r2SCAN predicts that NaCaAlF6·H2O in P21/c has a rms displacement at 298 K (Al, a) of 0.078 Å, a rms displacement at 298 K (Al, b) of 0.077 Å, a rms displacement at 298 K (Al, c) of 0.074 Å, a rms displacement at 298 K (O, a) of 0.105 Å, a rms displacement at 298 K (O, b) of 0.101 Å and a rms displacement at 298 K (O, c) of 0.106 Å.
r2SCAN predicts that KPrPdO3 in C2/m, no. 12 has a rms displacement at 298 K (Pd, a) of 0.063 Å, a rms displacement at 298 K (Pd, b) of 0.056 Å, a rms displacement at 298 K (Pd, c) of 0.084 Å, a rms displacement at 298 K (O, a) of 0.084 Å, a rms displacement at 298 K (O, b) of 0.080 Å and a rms displacement at 298 K (O, c) of 0.109 Å.
r2SCAN predicts that Sr2ScAlO5 in Ima2, no. 46 has a rms displacement at 298 K (Al, a) of 0.061 Å, a rms displacement at 298 K (Al, b) of 0.066 Å, a rms displacement at 298 K (Al, c) of 0.067 Å, a rms displacement at 298 K (O, a) of 0.088 Å, a rms displacement at 298 K (O, b) of 0.086 Å and a rms displacement at 298 K (O, c) of 0.098 Å.
r2SCAN gives Cs2S2O3·H2O in C2/m, no. 12 a rms displacement at 298 K (S, a) of 0.154 Å, a rms displacement at 298 K (S, b) of 0.143 Å, a rms displacement at 298 K (S, c) of 0.135 Å, a rms displacement at 298 K (O, a) of 0.174 Å, a rms displacement at 298 K (O, b) of 0.167 Å and a rms displacement at 298 K (O, c) of 0.190 Å.
r2SCAN predicts that Ba2SnS3F2 in Pnma has a rms displacement at 298 K (S, a) of 0.109 Å, a rms displacement at 298 K (S, b) of 0.108 Å, a rms displacement at 298 K (S, c) of 0.118 Å, a rms displacement at 298 K (F, a) of 0.113 Å, a rms displacement at 298 K (F, b) of 0.114 Å and a rms displacement at 298 K (F, c) of 0.115 Å.
r2SCAN+rVV10 predicts that In2TeSe2 in I41md, no. 109 has a rms displacement at 298 K (In, c) of 0.149 Å, a rms displacement at 298 K (In, perpendicular to c) of 0.152 Å, a rms displacement at 298 K (Te, c) of 0.158 Å, a rms displacement at 298 K (Te, perpendicular to c) of 0.211 Å, a rms displacement at 298 K (Se, c) of 0.145 Å and a rms displacement at 298 K (Se, perpendicular to c) of 0.148 Å.
r2SCAN+rVV10 gives MnZrSe4 in C2/m a rms displacement at 298 K (Mn, a) of 0.109 Å, a rms displacement at 298 K (Mn, b) of 0.090 Å, a rms displacement at 298 K (Mn, c) of 0.091 Å, a rms displacement at 298 K (Zr, a) of 0.122 Å, a rms displacement at 298 K (Zr, b) of 0.089 Å and a rms displacement at 298 K (Zr, c) of 0.137 Å.
r2SCAN+U predicts that orthorhombic thulium cobaltite has a rms displacement at 298 K (O, a) of 0.065 Å, a rms displacement at 298 K (O, b) of 0.067 Å and a rms displacement at 298 K (O, c) of 0.066 Å.
r2SCAN predicts that Ca2TiSnSi2O10 in P-1 has a rms displacement at 298 K (O, a) of 0.078 Å, a rms displacement at 298 K (O, b) of 0.078 Å and a rms displacement at 298 K (O, c) of 0.086 Å.
r2SCAN predicts that BaCu2SnS4 in P3121 has a rms displacement at 298 K (Ba, c) of 0.101 Å, a rms displacement at 298 K (Ba, perpendicular to c) of 0.108 Å, a rms displacement at 298 K (Cu, c) of 0.132 Å, a rms displacement at 298 K (Cu, perpendicular to c) of 0.127 Å, a rms displacement at 298 K (Sn, c) of 0.092 Å and a rms displacement at 298 K (Sn, perpendicular to c) of 0.093 Å.
r2SCAN+rVV10 predicts that PtSeS in P21/m, no. 11 has a rms displacement at 298 K (Pt, a) of 0.104 Å, a rms displacement at 298 K (Pt, b) of 0.059 Å, a rms displacement at 298 K (Pt, c) of 0.062 Å, a rms displacement at 298 K (Se, a) of 0.103 Å, a rms displacement at 298 K (Se, b) of 0.072 Å and a rms displacement at 298 K (Se, c) of 0.077 Å.
r2SCAN predicts that Tl2TiO3 in Pnma has a rms displacement at 298 K (Tl, a) of 0.135 Å, a rms displacement at 298 K (Tl, b) of 0.140 Å, a rms displacement at 298 K (Tl, c) of 0.141 Å, a rms displacement at 298 K (Ti, a) of 0.090 Å, a rms displacement at 298 K (Ti, b) of 0.088 Å and a rms displacement at 298 K (Ti, c) of 0.106 Å.